Simulation summary

Compound & Space group & Case & Functional & Remark & Result \\
\hline
orthorhombic LaY₃Co₄ & Imm2 & - & DFT-PBEsol & - & total magnetic moment per atom 0.3 Bohr magnetons per atom \\
hexagonal RbY₂Sc₂Hf₂B₁₀O₂ & P6̄m2 & - & DFT (r2SCAN) & - & bulk modulus B 172 GPa \\
rhombohedral RbTl(BH₄)₂ & R3̄m & - & DFT (r2SCAN) & - & hull distance 6 meV per atom; E_coh 3.09 eV per atom; crystal density 3.31 g/cm³; formation enthalpy with spin-orbit coupling -0.250 eV per atom \\
rhombohedral In₅Ga₂P₃As₄ & R3m & - & DFT (LDA) & doubtful: it includes the strain energy of another functional's geometry & formation energy -0.2 eV per atom \\
amorphous Al₃₀.₃Ti₈.₁O₆₁.₆ & - & - & r2SCAN+rVV10 & a learned potential made the glass & Cahill-Pohl minimum thermal conductivity at 300 K 1.4 W m⁻¹ K⁻¹; Cahill-Pohl minimum thermal conductivity at high temperature 1.8 W m⁻¹ K⁻¹; longitudinal sound speed c_L 7.75 km s⁻¹; transverse speed of sound 4.17 km s⁻¹ \\
hexagonal LiMg₄Os₂H₁₃ & P6₃/mmc & Zn-on-Li substitution & r2SCAN with HSE06 band edges & - & (1+/1−) transition level above the valence band 3.51 eV; (1+/1−) transition level below the conduction band 1.08 eV \\
rhombohedral Cs₂Pt(IO₃)₆ & R3̄ & - & DFT (r2SCAN) & - & elastic stiffness constant C15 1.2 GPa \\
orthorhombic holmium(III) selenide & Fddd & - & r2SCAN+rVV10 & - & u_rms(Ho) along a at 298 K 0.094 Å; rms vibrational amplitude of Ho in the b direction at 298 K 0.090 Å; √⟨u_c²⟩ of Ho at 298 K 0.089 Å; u_rms(Se) along a at 298 K 0.094 Å; rms vibrational amplitude of Se in the b direction at 298 K 0.091 Å; √⟨u_c²⟩ of Se at 298 K 0.093 Å \\
Y3ZnGa12 & P4/mmm & - & DFT (r2SCAN) & - & real permittivity ε′ at 633 nm -25; imaginary part of the relative permittivity at 633 nm 36 \\
3C-Ag(110) on tetragonal K₂PtCl₄(100) & - & - & r2SCAN+rVV10 with HSE06 band edges & this method failed a lab check: a barrier's change between two metals on one substrate & E_c − E_F at the interface 0.827 eV; E_F − E_v at the interface 2.24 eV \\
Na3BaSr2BiAs2 & Amm2 & - & r2SCAN+rVV10 shifted to the HSE06 gap & - & static refractive index n(0) 2.93; high-frequency dielectric constant 8.56; refractive index at a wavelength of 589 nm 3.67; long-wavelength birefringence 0.038; optical anisotropy Δn (589 nm) 0.450; absorption threshold for vertical transitions at α = 1 μm⁻¹ 1.50 eV \\
cubic LiTaOsSi & F4̄3m & - & DFT (r2SCAN) & - & VB1–VB2 splitting 0.00 eV \\